First-principles data

Calculations on LiMn3Te4 (space group P-43m) (double counting: fixed, bands: r2scan, kelvin: 600, wavelength: 5000) with r2SCAN+DMFT at 600 K with no U on the anions and a fixed double counting, paramagnetic, from the conductivity under 0.5 eV yield a plasma energy of the conductivity under 0.5 eV by DMFT of 1.85 eV.
Calculations on Fe4 Ni5 Rh4 (space group I4/m) with r²SCAN yield a mean Bader basin volume (Fe) of 10.3 Å³, a mean Bader basin volume (Ni) of 11.3 Å³ and a mean Bader basin volume (Rh) of 15.3 Å³.
With HSE06, we obtain for Re substituting for Fe in Be4FeSi (space group F-43m) (1 in 8) a calculated widest gap near the Fermi level of 1.094 eV and a calculated gap between filled and empty levels of 0.000 eV.
With r²SCAN, we obtain for recoil-free γ-ray resonance absorption by tin-119 in Ag7 Se6 Sn1 (space group R3) an isomer shift against CaSnO3 or SnO2 (Sn) of 1.84 mm/s, a quadrupole splitting (Sn) of 0.06 mm/s, a field gradient Vzz (Sn) of -0.66 ×10²¹ V/m² and a field gradient's asymmetry (Sn) of 0.00.
With r²SCAN, we obtain for Cs1 F1 H1 (space group C2/m) (P = 1.5 GPa) (remark: without LO-TO splitting) a highest zone-center phonon frequency of 4171 cm⁻¹.
With HSE06, we obtain for Ag2 Ca1 Cl6 K2 (space group C2/m) a calculated band gap of 4.42 eV.
With LDA, we obtain for PbGe2Si5 (space group Cm) a lowest optical phonon at the zone centre (negative if imaginary) of 53.83 cm⁻¹.
With r²SCAN, we obtain for Mg4 Pd1 Zn2 (space group R$\bar{3}$m) a plasma frequency of 5.96 eV, a rms Fermi velocity of 8.94 ×10⁵ m/s, a resistivity times mean free path of 13.3 ×10⁻¹⁶ Ω m², a lowest plasma frequency of 5.29 eV, a highest plasma frequency of 6.26 eV and a resistivity times mean free path along best axis of 12.3 ×10⁻¹⁶ Ω m².
Calculations on a CdI$_{2}$/WSSe van der Waals heterostructure with r2SCAN+rVV10 yield a binding energy of 12.9 meV/Å², a spacing of 3.71 Å and an interface dipole of -0.0472 eV.
With PBEsol, we obtain for Al1 Lu1 O8 Ta2 (space group Cmmm) a hole mass (harmonic mean over directions) of 2.774 m_e, a shear modulus (Hill average) of 97.65 GPa, a Young's modulus (Hill average) of 252.3 GPa, a Poisson's ratio (Hill average) of 0.292 and a longitudinal speed of sound in a polycrystal of 6.320 km/s.
Calculations on Sr2CoNpO6 (space group P21/c) with r2SCAN+U yield a nearest neighbours (Np–O) of 2.06 Å, a nearest neighbours (Co–O) of 2.09 Å and a nearest neighbours (Sr–O) of 2.53 Å.
With r²SCAN, we obtain for Au1 Ge1 (space group Fddd) an interband ε2 (3 eV) of 9.2 and an interband ε2 (5 eV) of 4.6.